Mo10MgAg6O33 (P1) | r2SCAN+U | net magnetization: 0.00 Bohr magnetons per atom